- trigonal Cu$_{11}$Sc$_{4}$Ba$_{2}$ (#164): DFT (r2SCAN) formation energy -0.13 eV per atom